- Ca11Fe2N10 [Cm]: DFT (r2SCAN) Curie temperature 9.3 K, mean field temperature 13 K, Curie Weiss temperature 6.0 K, magnon bandwidth 5.0 meV
- Ca3Pd4Al2 [C2/m]: DFT (r2SCAN) mean Bader charge (Ca) 1.39 e, mean Bader charge (Pd) -1.68 e, mean Bader charge (Al) 1.28 e
- CsCaNdBr6 [P-31c]: r2SCAN+rVV10 (remark: 4f levels left out) energy above hull 52 meV/atom, density 3.60 g/cm³
- K3(SeO4)F [I4/mcm], free holes: HSE06 with spin–orbit coupling highest power factor over relaxation time (300 K) 23 ×10¹⁰ W/(m K² s), highest power factor over relaxation time (600 K) 29 ×10¹⁰ W/(m K² s), highest power factor over relaxation time (900 K) 27 ×10¹⁰ W/(m K² s)